1. MoNi2Au [P4/mmm]: DFT-r2SCAN interband contribution to ε$_2$ at 0.5 eV 71, interband contribution to ε$_2$ at 0.75 eV 52, interband contribution to ε$_2$ at 1 eV 47, interband contribution to ε$_2$ at 1.25 eV 37, interband contribution to ε$_2$ at 1.5 eV 30, interband contribution to ε$_2$ at 2 eV 29
2. BiBa [No. 12]: r2SCAN+rVV10 Ba 5d contribution to N(E$_F$) in states per eV per Ba atom 0.11, Bi 6s contribution to N(E$_F$) in states per eV per Bi atom 0.016, Bi 6p contribution to N(E$_F$) in states per eV per Bi atom 0.20
3. monoclinic Bi$_2$Te$_4$O$_{11}$, F$_{O}$, site 4e at 0.06 0.65 0.34, in the growth that favours it most: r2SCAN with HSE06 band edges charge-state +1 formation energy (E$_F$ at the VB maximum) -1.82 eV, charge-state -1 formation energy (E$_F$ at the VB maximum) 3.58 eV
4. luzonite-type In$_{0.25}$Ga$_{0.75}$N, Ce$_{In}$: r2SCAN with HSE06 band edges (remark: further charges may be stable) FWHM at 300 K of the luminescence from hole capture by a centre of charge 0 0.39 eV
5. ordered Zn$_{0.5}$Cd$_{0.5}$Te [No. 31]: DFT-PBEsol (remark: doubtful) ε$_s$ 12.3
6. Sr3CaS4 [Cmmm], electrons: HSE06 + SOC maximum S²σ/τ at 300 K 10 ×10¹⁰ W/(m K² s), maximum S²σ/τ at 600 K 29 ×10¹⁰ W/(m K² s), maximum S²σ/τ at 900 K 53 ×10¹⁰ W/(m K² s)
7. TlNa$_6$Cl$_8$ [No. 225]: r2SCAN+rVV10 abs(m$_{spin}$) on Tl (SOC) 0.26 μB
8. SnCdCu$_2$Te$_4$ [No. 121], +2% uniaxial strain along [110]: DFT-PBEsol average volume per atom 29.5 Å³/atom
9. Co$_4$MgGe$_6$ [No. 121]: DFT-r2SCAN mean net atomic charge of Mg from Bader analysis 1.63 e, mean net atomic charge of Co from Bader analysis -0.43 e, mean net atomic charge of Ge from Bader analysis 0.01 e
10. monoclinic Rb3Ce2BiSe6 (rubidium cerium bismuth selenide) [C2/m]: r2SCAN+rVV10 computed bandgap 1.07 eV
11. β-Si3N4 [P63/m], P on Si's site next to a vacancy of Si: DFT-HSE06 (remark: the host may rearrange around P_Si–v_Si(-1); P_Si–v_Si can rearrange into a lower defect) total magnetic moment in charge state -1 0 μB
12. AgGaS$_2$ (101) on AgAlS$_2$ (101): r2SCAN+rVV10 with HSE06 band edges E$_v$(AgGaS$_2$) - E$_v$(AgAlS$_2$) 0.341 eV, E$_c$(AgGaS$_2$) - E$_c$(AgAlS$_2$) -0.580 eV
13. PbHfO$_3$/PbSnO$_3$ interface, (001) orientation, at the in-plane lattice constant of BaSnO$_3$: a dielectric-dependent hybrid + SOC E$_v$(PbHfO$_3$) - E$_v$(PbSnO$_3$) 0.290 eV, computed bandgap of PbHfO$_3$ 3.327 eV, computed bandgap of PbSnO$_3$ 2.989 eV
14. SnRh$_{15}$Ti$_4$ [No. 123]: DFT-r2SCAN Ti 3d contribution to N(E$_F$) in states per eV per Ti atom 0.76, Rh 4d contribution to N(E$_F$) in states per eV per Rh atom 0.71, Sn 5s contribution to N(E$_F$) in states per eV per Sn atom 0.10, Sn 5p contribution to N(E$_F$) in states per eV per Sn atom 0.20
15. BaRh2Ge4S6 [Pbca]: DFT-r2SCAN Ba RMS displacement per axis at 0 K 0.041 angstrom, Rh RMS displacement per axis at 0 K 0.031 angstrom, Ge RMS displacement per axis at 0 K 0.039 angstrom, S RMS displacement per axis at 0 K 0.049 angstrom
16. CaLiN [No. 62]: DFT-r2SCAN mean on-site force constant Φ$_{ii}$ of Li 85 N/m, mean on-site force constant Φ$_{ii}$ of Ca 129 N/m, mean on-site force constant Φ$_{ii}$ of N 121 N/m
17. Rb$_5$O$_2$Cl [No. 140]: r2SCAN+rVV10 shifted to the HSE06 gap n$_o$(589 nm) 1.85, refractive index at 589 nm for light polarized along c 1.92
18. C$_{28}$H$_{10}$F$_{10}$ [No. 2]: r2SCAN+rVV10 shifted to the HSE06 gap refractive index n (λ → ∞) 1.86, ε$_∞$ 3.46, RI at 589 nm 1.98, optical birefringence (λ → ∞) 0.794, refractive-index anisotropy at 589 nm 1.009, optical absorption edge at 1 μm⁻¹ (direct transitions only) 3.23 eV
19. NbAgKCsS$_4$ [No. 15], gap: HSE06, wavelength: 589, thickness: 500: r2SCAN with independent particles and HSE06's gap, at 589 nm sub-direct-gap refractive index n(589 nm) 2.29, Δn at 589 nm (for hν < direct E$_g$) 0.140
20. SrKCO$_3$F [No. 187]: DFT-PBEsol (remark: without LO-TO splitting) ω$_{max}$(Γ) 1434 cm-1
21. BeSb$_2$ [No. 15]: r2SCAN+rVV10 shifted to the HSE06 gap computed blueshift of the absorption onset from the bandgap 0.16 eV, optical absorption edge at 10 μm⁻¹ (direct transitions only) 1.79 eV, α$_{direct}$ at λ = 589 nm 27 per μm, η$_{max}$ of an ideal 0.5 μm thick solar cell (direct transitions only) 17.5 %
22. C in place of Ge or Si at the interface of Si0.5Ge0.5 on Si(111), 1.95×10¹⁴ per cm²: DFT-r2SCAN (remark: the alloy is an ordered stand-in) relative energy E$_{rel}$ on an interior Si lattice site (main interface site taken as zero) 0.08 eV, energy for Si-site substitution in the sixth atomic plane of Si with respect to the main interfacial site 0.08 eV, solute energy relative to the main interface site (Si site, third atomic layer on the Si side) 0.05 eV, substitutional impurity energy in the second atomic plane of silicon, referenced to the principal interface site 0.01 eV, substitutional impurity energy in the first atomic plane of silicon, referenced to the principal interfacial site 0.12 eV, energy difference ΔE for Ge-site substitution in the first Si$_{0.5}$Ge$_{0.5}$ atomic layer, measured from the main interface site 0.02 eV
23. Y$_2$O$_2$CN$_2$ [No. 164], at 300 K: DFT-r2SCAN median MFP of heat-carrying phonons 23 nm, median speed of heat-carrying phonons 3.4 km/s, median phonon scattering time for heat-carrying modes 6.8 ps
24. AuNa$_2$ [No. 140]: r2SCAN+rVV10 bulk modulus B 28 GPa